First-principles data

## TiV4W [F-43m]
HSE06 results
formation energy from the elements: -0.05 eV atom⁻¹

## ZnAl2GeN4 [I-42m]
vdW-DF2 results
formation energy from the elements: -1.03 eV atom⁻¹

## KCa2IO6 [Pmn21]
r2SCAN results
formation energy from the elements: -1.95 eV atom⁻¹

## Ga3BN2As2 [Pm]
MACE-MPA-0 (machine-learned potential) results
formation energy from the elements: -0.14 eV atom⁻¹

## TaZrS3Te [P3m1]
RPA@PBEsol results
remark: doubtful: it includes the strain energy of another functional's geometry
formation energy from the elements: -1.18 eV atom⁻¹

## K3NpCl6 [R-3]
r2SCAN+rVV10 results
formation energy from the elements: -2.35 eV atom⁻¹

## TiSn2O6 [P42/mnm]
HSE06 results
formation energy from the elements: -2.15 eV atom⁻¹

## beta-Li3VO4
r2SCAN results
formation energy from the elements: -2.55 eV atom⁻¹

## Ba3SrPt [C2/m]
r2SCAN+rVV10 results
formation energy from the elements: -0.43 eV atom⁻¹

## Ta6CrRu [I4/mmm]
r2SCAN results
formation energy from the elements: -0.14 eV atom⁻¹

## Ti2Al2CN [Imm2]
HSE06 results
formation energy from the elements: -0.60 eV atom⁻¹

## UPd2Si2 [I4/mmm]
r2SCAN-L results
remark: doubtful: it includes the strain energy of another functional's geometry
formation energy from the elements: -0.66 eV atom⁻¹

## Ba3In2O6 [I4/mmm]
r2SCAN results
formation energy from the elements: -2.41 eV atom⁻¹

## LiAl(CN2)2 [Pbcn]
r2SCAN results
formation energy from the elements: -0.65 eV atom⁻¹

## Li2PtSb [F-43m]
r2SCAN results
formation energy from the elements: -0.73 eV atom⁻¹

## TixTa1−xC (x = 0.733) [Fm-3m], chemically disordered alloy
r2SCAN results
formation energy from the elements: -0.96 eV atom⁻¹

## SnHfO3 [R3m]
vdW-DF-C09 results
remark: doubtful: it includes the strain energy of another functional's geometry
formation energy from the elements: -2.83 eV atom⁻¹

## As4O2Se3S [P1]
LDA results
remark: doubtful: it includes the strain energy of another functional's geometry
formation energy from the elements: -0.48 eV atom⁻¹

## Ti2MoAl [Ama2]
r2SCAN results
formation energy from the elements: -0.27 eV atom⁻¹

## Ta2Ru3Pd3 [Pmmm]
r2SCAN results
formation energy from the elements: -0.32 eV atom⁻¹

## Al6PAs3Sb2 [P3m1]
PBEsol results
formation energy from the elements: -0.30 eV atom⁻¹

## Rb2Pb2Te2S [C2/m]
r2SCAN+rVV10 results
formation energy from the elements: -0.79 eV atom⁻¹

## HfMn [Fd-3m]
r2SCAN results
formation energy from the elements: -0.13 eV atom⁻¹

## WHCl6 [P-1]
r2SCAN+U+rVV10 results
formation energy from the elements: -0.83 eV atom⁻¹

## Mn7C [Cmmm]
r2SCAN results
formation energy from the elements: -0.03 eV atom⁻¹

## defect chalcopyrite CdGa2Te4 [I-4]
HSEsol results
formation energy from the elements: -0.46 eV atom⁻¹

## NdMn3V4O12 [R-3]
r2SCAN+U results
formation energy from the elements: -2.56 eV atom⁻¹

## Zn4InSe5 [R3m]
r2SCAN+rVV10 results
formation energy from the elements: -0.69 eV atom⁻¹

## Ta5Re [P4/mmm]
RPA@r2SCAN results
formation energy from the elements: -0.16 eV atom⁻¹

## Ta3Mn3Ir3AlTl2 [Imm2]
PBEsol results
formation energy from the elements: -0.10 eV atom⁻¹

## NiV2O6 [P-31m]
r2SCAN+U results
formation energy from the elements: -2.02 eV atom⁻¹

## Sn2Zn2S3Se [P3m1]
SCAN results
formation energy from the elements: -0.52 eV atom⁻¹